DFT results

PBEsol gives FePt [P4/mmm, No. 123] (in the unit cell of TaPt) a lowest optical phonon at the zone centre (negative if imaginary) of 94.65 cm⁻¹.
PET-OMAD-S (machine-learned potential) predicts that Cd5ZnSeS3Te2 [Cm] (-2% biaxial strain in the (010) plane) has a lowest optical phonon at the zone centre (negative if imaginary) of 28.28 cm⁻¹.
r²SCAN+D3(BJ) predicts that GeIKO$_6$ [P312, No. 149] (ε_[1-100] = +2.4%, uniaxial) has a lowest optical phonon at the zone centre (negative if imaginary) of 113.5 cm⁻¹, a mean electronic relative permittivity of 2.941 and a long-wavelength refractive index (mean over directions) of 1.715.
rVV10 gives Bi2Se5 [C2/m] a lowest optical phonon at the zone centre (negative if imaginary) of -62.02 cm⁻¹.
rigid-ion Morse (force field) predicts that ordered Mg$_{1.5}$Zn$_{0.5}$SiO$_4$ [R-3m, No. 166] has a lowest optical phonon at the zone centre (negative if imaginary) of 169.5 cm⁻¹.
PBEsol predicts that AlCa$_2$GeP [P2$_1$/m, No. 11] has a lowest optical phonon at the zone centre (negative if imaginary) of 71.95 cm⁻¹.
HSE12s gives AsTi [P-6m2, No. 187] (biaxially strained by -3% in the (0001) plane, cell otherwise fixed) a lowest optical phonon at the zone centre (negative if imaginary) of 279.8 cm⁻¹.
PET-OMat-S (machine-learned potential) gives FeP$_2$PdZr$_4$ [Pm, No. 6] a lowest optical phonon at the zone centre (negative if imaginary) of 101.5 cm⁻¹.
r2SCAN predicts that ordered Cs$_{0.5}$Li$_{0.5}$AuF$_4$ [Imm2, No. 44] has a lowest optical phonon at the zone centre (negative if imaginary) of -211.3 cm⁻¹, a mean electronic relative permittivity of 2.356 and a long-wavelength refractive index (mean over directions) of 1.535.
PET-MAD-S 1.6 (machine-learned potential) gives In6SbAs5 [Cm] a lowest optical phonon at the zone centre (negative if imaginary) of 37.49 cm⁻¹.
r2SCAN predicts that Ca2LaTaO6 [C2/m] (+2.25% shear strain between [100] and [010]) has a lowest optical phonon at the zone centre (negative if imaginary) of -35.81 cm⁻¹, a mean electronic relative permittivity of 4.117 and a long-wavelength refractive index (mean over directions) of 2.029.
r2SCAN gives ordered BaSe$_{0.25}$Te$_{0.75}$ [Cmmm, No. 65] ((001) biaxial strain, ε = +1.6%) a lowest optical phonon at the zone centre (negative if imaginary) of 44.38 cm⁻¹, a mean electronic relative permittivity of 5.141 and a long-wavelength refractive index (mean over directions) of 2.268.
SG4 gives LiLuNiSn [F-43m, No. 216] a lowest optical phonon at the zone centre (negative if imaginary) of 149.9 cm⁻¹.
PBEsol gives ordered Cd$_{0.8}$Zn$_{0.2}$Te [I-4m2, No. 119] a lowest optical phonon at the zone centre (negative if imaginary) of 29.56 cm⁻¹.
r²SCAN+D3(BJ) predicts that BiOS$_2$Sb [P4/nmm, No. 129] has a lowest optical phonon at the zone centre (negative if imaginary) of -163.1 cm⁻¹.
HSE06 predicts that BiInRb$_2$ [Cmcm, No. 63] (in the unit cell of Rb$_2$AuBi) has a lowest optical phonon at the zone centre (negative if imaginary) of -85.47 cm⁻¹.